{"compound": "MgGeN2", "space_group": "I-42d", "system": "N vacancy", "method": "r²SCAN with HSE06 band edges", "number of singly occupied orbitals in the +3 charge state": 0.00, "number of singly occupied orbitals in the +2 charge state": 1, "number of singly occupied orbitals in the +1 charge state": 0.00, "number of singly occupied orbitals in the 0 charge state": 1, "number of singly occupied orbitals in the -1 charge state": 0.00}
{"compound": "Bi₃(TeO₆)(BO₃)", "space_group": "P6₃, no. 173", "system": "Te-site vacancy", "method": "r²SCAN with HSE06 band edges", "number of singly occupied orbitals in the -6 charge state": 0.00}